DFT results

Compound & Symmetry & Theory & Result \\
\hline
NiIr2Zn & C2/m & r2SCAN & Curie point T$_{c}$ 242 K; T$_{MF}$ 312 K; Curie-Weiss temperature θ$_{CW}$ 306 K; spin-wave bandwidth 490 meV \\
NaSmO2 & I41/amd & HSE06 & theoretical VBM–CBM gap 0.0 eV \\